We ran GGA-PBEsol on lithium silver fluoride (Li2AgF3) (P-3m1, No. 164) and found that its volume of the conventional unit cell is 59.27 Å³ and its number of atoms in the cell is 6.
When InGeSbTe4 (I-4m2, No. 119) is calculated with GGA-PBEsol, the unit-cell volume is 421.1 Å³ and the number of atoms in the cell is 14.
We ran r²SCAN on the Pd-Ni-Sn compound PdNi2Sn4 (R-3m, No. 166) and found that its volume of the conventional unit cell (hexagonal axes) is 400.4 Å³ and its number of atoms in the cell is 21.
When praseodymium yttrium chromium oxide (PrYCr2O6) (Imm2, No. 44) is calculated with PBE+U, the unit-cell volume (20 atoms) is 235.6 Å³.